CrF2 (P21/c) was studied in PET-OMat-S (machine-learned potential), where its cell volume V equals 82.73 Å³, its number of atoms in the cell equals 6 and its volume per atom equals 13.79 Å³.

Within r²SCAN+rVV10, CrCsP (No. 11) is found to have a cell volume V (Z = 6) of 642.6 Å³.